Formula & Space group & Functional & Curie point Tc [K] & Mean-field transition temperature TMF [K] & Curie–Weiss θ [K] & Magnon bandwidth [meV] \\
\hline
BaMgO6SrTa & F-43m, no. 216 & r2SCAN & 135 & 184 & 184 & 914 \\